When O2Sn [Pbcn, #60] is calculated with r²SCAN, the thermal pressure at 300 K (a) is 2.3 MPa/K, the thermal pressure at 300 K (b) is 2.1 MPa/K and the thermal pressure at 300 K (c) is 2.4 MPa/K.

We ran r2SCAN+rVV10 on CdInPS [R3m, #160] and found that its thermal pressure at 300 K (a) is 0.87 MPa/K, its thermal pressure at 300 K (b) is 0.87 MPa/K and its thermal pressure at 300 K (c) is 0.85 MPa/K.

We ran r²SCAN on BaGa4O7 [Pmn21, #31] and found that its thermal pressure at 300 K (a) is 0.45 MPa/K, its thermal pressure at 300 K (b) is 0.82 MPa/K and its thermal pressure at 300 K (c) is 1.2 MPa/K.

When ordered TiGe0.25Si1.75 [I212121, #24] is calculated with r²SCAN, the thermal pressure at 300 K (a) is 3.8 MPa/K, the thermal pressure at 300 K (b) is 4.3 MPa/K and the thermal pressure at 300 K (c) is 4.2 MPa/K.

We ran r²SCAN on hcp Sc [P63/mmc, #194] and found that its thermal pressure at 300 K (a) is 1.8 MPa/K, its thermal pressure at 300 K (b) is 1.8 MPa/K and its thermal pressure at 300 K (c) is 1.4 MPa/K.